* L10 NiPt (space group P4/mmm): PET-OMat-S (machine-learned potential) unit cell volume (Z = 1) 26.63 Å³
* CsKSeS (space group P3m1): GGA-PBEsol volume of the unit cell 145.9 Å³, number of formula units Z 1, volume per atom 36.48 Å³
* rhombohedral indium(I) sulfide (space group R-3m): PET-MAD-S 1.6 (machine-learned potential) unit-cell volume (hexagonal axes) 466.3 Å³, number of formula units Z 6
* monoclinic Mo2SSe3 (space group Cm): HSE06+D3 unit cell volume 233.3 Å³, number of formula units Z 2
* orthorhombic V15AlB16 (space group Pmm2): r²SCAN cell volume V (Z = 1) 288.0 Å³, volume per atom 9.000 Å³
* Eu5Cd2Sb5O (space group Cmcm): r²SCAN+rVV10 unit cell volume 1447 Å³, number of atoms in the cell 52, volume per atom 27.82 Å³
* cubic TaPt (space group Pm-3m): WC cell volume (2 atoms) 33.36 Å³
* tetragonal HfTaCu (space group P4/nmm): AM05 unit cell volume (Z = 2) 100.3 Å³, volume per atom 16.72 Å³
* Zr2VCN2 (space group Cm): r²SCAN conventional cell volume (12 atoms) 138.3 Å³
* tetragonal TaSbS5 (space group I4mm): GGA-PBE volume of the unit cell (Z = 2) 484.5 Å³, volume per atom 34.61 Å³
* rhombohedral Au3In (space group R-3m): r²SCAN unit cell volume (hexagonal axes) 661.7 Å³, number of atoms in the cell 36
* hexagonal LaCuO2 (space group P63/mmc): GGA-PBEsol unit-cell volume (8 atoms) 141.5 Å³, volume per atom 17.69 Å³